1. Sr3Ru2O7 in I4/mmm: DFT (PBEsol) mean density of states in a window of roughly ±0.4 eV centred on EF 0.473 states/eV per atom, DOS spin polarization near EF -14.21 %, largest on-site spin moment 1.166 Bohr magnetons
2. cubic SiTe2 (silicon ditelluride) in Pa-3, #205: MS2 mean density of states in a window of roughly ±0.4 eV centred on EF 0.567 states/eV per atom